r2SCAN predicts that AuZn₃ [No. 194] has a volume of the unit cell (Z = 2) of 118.3 Å³ and a volume per atom of 14.79 Å³.
GFN1-xTB (tight binding) predicts that rock-salt PbSe [Fm-3m] has a unit-cell volume (8 atoms) of 207.8 Å³.